- C14H30Cl2N4O8 (P1), at 4 GPa: rVV10 longest distance from Cl to its first shell of neighbours 1.495 Å, change in volume -12.62 %